## HfNa2S4Sr (P2/m)
r2SCAN meta-GGA results
calculated lowest direct bandgap including spin-orbit interaction: 1.66 eV

## ε-tetramanganese nitride, +1% strain applied along the [001] axis
r2SCAN meta-GGA results
softest optical mode frequency at q = 0 (negative if unstable): 188.2 cm-1

## LiAuF2 (R-3m)
SevenNet-l3i5+D3(BJ) (machine-learned potential) results
frequency of the highest optical mode at Γ in the computed cell: 420.9 cm-1

## I2PdTe (P-1)
HSE06 + SOC results
intrinsic Seebeck coefficient at 300 K with DOS scattering: -325 μV K⁻¹
intrinsic Seebeck coefficient at 600 K with DOS scattering: -227 μV K⁻¹
intrinsic Seebeck coefficient at 900 K with DOS scattering: -186 μV K⁻¹